Ga₂CuZr₂ (P4/mbm); r²SCAN; imaginary part of the dielectric constant due to interband transitions at 3 eV: 13; imaginary part of the dielectric constant due to interband transitions at 5 eV: 8.8
CaP (P6̄2m), calculated at 600 K; r²SCAN; median free path of the heat carriers: 13 nm; median speed of heat-carrying phonons: 3.5 km/s; τ_median of heat-conducting phonons: 3.7 ps
AlPdHf₂ (P4/nmm); r²SCAN; density of electronic states at εF: 0.57 per eV per atom
ZnRh₃ (Pmmm); GGA-PBEsol; electron-phonon coupling strength λ: 0.319; electronic mean free path at T = 300 K: 5.571 nm
CrMnNi2 (I-4m2); r²SCAN; imaginary part of the dielectric constant due to interband transitions at 3 eV: 23; imaginary part of the dielectric constant due to interband transitions at 5 eV: 8.5
Fe₂CoCs₂O₆ (Cm); HSE; calculated smallest direct band-gap energy Eg,dir: 2.85 eV; mass density: 4.11 g/cc; energy relative to the most stable decomposition products: 26 meV atom⁻¹
In₄Pd₂IrBa (R3̄m); r²SCAN; Fermi-level DOS including spin-orbit effects: 0.42 per eV per atom
AlCoIrZr (F4̄3m); DFT-LDA; magnetic moment: 0.20 μB/atom
Ti₃Zn₂O₈ (C2/m); r²SCAN; clamped-ion dielectric permittivity ε(∞): 5.14; lattice contribution to the permittivity ε_latt: 55.7; refraction index: 2.27; linear birefringence: 0.397; reflectivity below the band gap: 0.150; clamped-ion polarisability: 20.0 Å³ per formula unit
hexagonal TiZnO₃, calculated at 600 K; r²SCAN; median free path of the heat carriers: 12 nm; median speed of heat-carrying phonons: 3.8 km/s; τ_median of heat-conducting phonons: 2.7 ps
Ru₂CaGe₂ (I4/mmm); r2SCAN with the coupling to phonons; Sommerfeld constant from r2SCAN with any spin-orbit coupling correction included: 4.66 mJ/(mol K²)
orthorhombic CsPbBr₃ (010) on spinel Co₃O₄ (100); r2SCAN+rVV10; work of separation: 0.91 J m-2; shortest nearest-neighbor distance across the interface: 2.39 angstrom; interface dipole barrier: 0.85 eV
AlCoPa (P6̄2m); r²SCAN; bandgap calculated with spin–orbit coupling (SOC): 0.00 eV
Sn₃Ni₁₂V (P4/mmm); r²SCAN; mean Bader atomic volume of vanadium: 9.2 Å³; mean Bader atomic volume of nickel: 11.7 Å³; mean Bader atomic volume of tin: 14.7 Å³
Zn2SeS (P-4m2), interstitial S; r2SCAN with HSE06 band edges; ε(1+/0) − Ev: 0.53 eV; ε(0/2-) − Ev: 2.68 eV; Ec − ε(0/2-): 0.07 eV
Au₂MgSr₂ (C2/m); r²SCAN; imaginary part of the dielectric constant due to interband transitions at 3 eV: 3.0; imaginary part of the dielectric constant due to interband transitions at 5 eV: 3.9
IrBaSi (Cmce); r²SCAN; mean Bader atomic volume of barium: 28.2 Å³; mean Bader atomic volume of iridium: 33.7 Å³; mean Bader atomic volume of silicon: 17.1 Å³
Au₂O₃ (Fdd2), Li interstitial, in equilibrium with the host's decomposition products; r2SCAN with HSE06 band edges (remark: further charges may be stable); energy of defect formation with the Fermi level at the gap centre: 1.20 eV
SnBa₂ (Pnma); r2SCAN + SOC (remark: The undoped crystal's own electrons and holes change the coefficient by 10 μV/K or more up to 10¹⁹ per cm³ at 600 K and up to 10²⁰ at 900 K, and the second set's often at heavier doping and lower temperature too. Those values, of which some even have their sign reversed, hang on the gap, and on giving electrons and holes the same relaxation time. r2SCAN usually makes a gap too narrow. HSE06 gives these bands a gap of 0.38 eV); S_undoped(300 K) with DOS scattering: -205 μV/K; S_undoped(600 K) with DOS scattering: -127 μV/K; S_undoped(900 K) with DOS scattering: -112 μV/K
SnAlAg₆ (P4/mmm); r²SCAN; imaginary part of the dielectric constant due to interband transitions at 3 eV: 7.4; imaginary part of the dielectric constant due to interband transitions at 5 eV: 4.6
GaAgAu₂ (P4/mmm); r²SCAN; L* value: 89; CIE 1976 a* coordinate: -1; CIELAB b* (+ yellow, − blue): 2; C*ab: 2
PuAg₂Tl₂Te₄ (C2/m); r2SCAN+rVV10; electron effective mass m*: 2.60 m₀
Nb₃Te₄S₂ (C2/m); r2SCAN+rVV10; compression modulus: 36 GPa
BaZr on amorphous HfO2; r2SCAN with HSE06 band edges (remark: a learned potential made the glass; doubtful); p-type barrier height: 4.585 eV